Calculated properties

| crystal | symmetry | system | method | result |
|---|---|---|---|---|
| FeSeS | #14 | 300 K | r²SCAN | lattice thermal conductivity within one 100 nm grain (a) 13 W/(m K); lattice thermal conductivity within one 100 nm grain (b) 14 W/(m K); lattice thermal conductivity within one 100 nm grain (c) 14 W/(m K) |
| Ba(PF6)F | #2 | - | r²SCAN | electron density of states mass 0.63 m_e; effective density of conduction states at 300 K 1.2e+19 per cm³; distance to the next conduction band 0.99 eV; hole mass 3.7 m_e; hole density of states mass 11 m_e; effective density of valence states at 300 K 9.4e+20 per cm³ |